Ga1 Rh7 (space group No. 225), substitutional indium on the gallium site, 1 in 4 / r2SCAN+SOC / substitution energy 0.6 eV
DyOsB2 (space group Pnma) / DFT-r2SCAN / average Bader charge of Dy 1.57 e / average Bader charge of Os -0.52 e / average Bader charge of B -0.52 e
Cu2 In1 Mg4 (space group No. 166) / BEEF-vdW / D(E) averaged from about 0.2 eV below to about 0.2 eV above E_F 0.363 states/eV per atom
B1 Ga1 In2 P4 (space group No. 121) / PET-OMAD-S (machine-learned potential) / elastic constant C44 54.18 GPa / VRH Poisson's ratio 0.284 / empirically estimated Vickers hardness 6.336 GPa / longitudinal wave velocity of the polycrystalline aggregate 5.547 km/s / shear sound speed (polycrystalline) 3.047 km/s / θ_D from elastic constants 372.9 K
Cu1 Ni1 Si4 (space group No. 123) / DFT-r2SCAN / total magnetic moment per atom 0.0 μB per atom
Ba1 K2 O6 Pu1 (space group No. 14) / DFT-r2SCAN / ΔE_hull 99 meV/atom / cohesive energy 4.69 eV/atom / D_calc 5.20 g/cm3 / formation enthalpy with spin-orbit coupling -2.373 eV/atom
Be4 Ge4 Hf3 Sc1 (space group No. 187) / phonons alone in r2SCAN, at 300 K / r2SCAN electron mean free path at 300 K 13.5 nm
Er3 Pr1 S6 (space group No. 11) / DFT-HSE06 (remark: 4f levels left out) / theoretical bandgap 1.8 eV
NdRuAsO (space group P4/nmm), electrons / r2SCAN+SOC (remark: The undoped crystal's own electrons and holes change the coefficient by 10 μV/K or more up to 10²¹ per cm³ at 300 K, up to 10²¹ at 600 K and up to 10²¹ at 900 K, and the second set's often at heavier doping and lower temperature too. Those values, of which some even have their sign reversed, hang on the overlap, and on giving electrons and holes the same relaxation time. r2SCAN can close a real gap. In the DFT code and without spin-orbit coupling, HSE06 gives these bands no gap) / Seebeck coefficient at 300 K and a carrier concentration of 1e+18 cm⁻³ 3 μV K⁻¹ / Seebeck coefficient at 300 K and a carrier concentration of 1e+19 cm⁻³ 3 μV K⁻¹ / Seebeck coefficient at 300 K and a carrier concentration of 1e+20 cm⁻³ 3 μV K⁻¹ / Seebeck coefficient at 300 K and a carrier concentration of 1e+21 cm⁻³ 2 μV K⁻¹
L12 MnNi₃ (space group No. 221), +2% uniaxial strain along [110] / MVS / D(E) averaged from about 0.2 eV below to about 0.2 eV above E_F 0.731 states/eV per atom / mean Fermi velocity ⟨v_F⟩ 3.488 10⁵ m/s / spin polarisation in the vicinity of the Fermi level -57.88 % / max. atomic spin moment m_s 3.569 μB; vs experimental value: unstrained MnNi3 (Pm-3m): ordered moment = 3.2 μB (for Mn, ordered alloy)
Bi1 O3 Rh1 (space group No. 161) / DFT-r2SCAN / in-plane (ab) electron effective mass 0.97 m_0 / electron effective mass along [001] 1.3 m_0
KSbO(OH)4 (space group P-1) / DFT-r2SCAN / hole effective mass at 2 degrees from the crystallographic a direction 2.1 m_0 / effective hole mass 20° away from the [111] direction 23 m_0
Ag3 La2 Sc1 (space group No. 123) / PET-OMat-S (machine-learned potential) / elastic constant C44 21.40 GPa / VRH Poisson's ratio 0.379 / longitudinal wave velocity of the polycrystalline aggregate 3.249 km/s / shear sound speed (polycrystalline) 1.435 km/s / θ_D from elastic constants 164.3 K
Hg2 Mg1 Se4 Zn1 (space group No. 82) / Boltzmann equation in r2SCAN+rVV10 / relative coherence contribution to the lattice thermal conductivity at 300 K (dispersion-corrected r2SCAN) 18.38 % / κ_L anisotropy (max/min) at 300 K from the r²SCAN phonon BTE 1.15 / minimum over directions of the lattice thermal conductivity κ_l at 300 K from r2SCAN Boltzmann transport 0.58 W m-1 K-1 / r2SCAN+vdW average phonon linewidth-to-frequency ratio at 300 K 5.7 % / lattice thermal conductivity (κ_xx + κ_yy + κ_zz)/3 at 300 K (r2SCAN, BTE) 0.60 W m-1 K-1
ordered ZnTe₀.₅S₀.₅ (space group No. 8) / DFT-r2SCAN / elastic constant C44 35.9 GPa / elastic constant C55 31.2 GPa / elastic constant C66 23.1 GPa / elastic constant C15 2.9 GPa / elastic constant C25 8.2 GPa / elastic constant C35 -12.8 GPa
Al2 C1 Te1(101) surface (space group No. 122) / DFT-r2SCAN / E_surf 1.0 J/m2
Cd1 Ce1 Rb1 S3 (space group No. 63) / DFT-HSE06 / theoretical bandgap 3.4 eV
S1 Se2 Sn2 Te1 Zn2 (space group No. 156) / DFT-HSE06 (remark: doubtful: it includes the strain energy of another functional's geometry) / enthalpy of formation -0.4 eV/atom
F6 Na2 Zr1 (space group No. 162), neutral oxygen at an interstitial site, 27-atom cell, from the pure elements / DFT-r2SCAN / E_form 2.8 eV
Sn4Zn4SeSTe6 (space group P-1) / DFT-HSE06 / theoretical bandgap 0.0 eV
Cd1 O1 Zn1 Zr4 (space group No. 2) / DFT-PBEsol / atomic volume 18 Å^3/atom
CrY on amorphous ZrO2 / DFT-r2SCAN (remark: a learned potential made the glass) / separated-electrode WF 3.078 eV / unrelaxed work of adhesion 4.197 J/m2
CdBi2 (space group C2/m) / r2SCAN+rVV10 / n(Cd 4d) per atom summed over filled states 10 / Cd 4d-band center vs. E_F (occupied states) -9.17 eV / n(Bi 6s) per atom summed over filled states 1.9 / Bi 6s-band center vs. E_F (occupied states) -10.95 eV / n(Bi 6p) per atom summed over filled states 3.4 / Bi 6p-band center vs. E_F (occupied states) -2.68 eV
Ni6 P2 Sb4 Sr3 (space group No. 71) / DFT-r2SCAN / reflectance at a wavelength of 450 nm 37 % / reflectance at a wavelength of 550 nm 46 % / reflectance at a wavelength of 633 nm 49 % / reflectance at a wavelength of 650 nm 51 %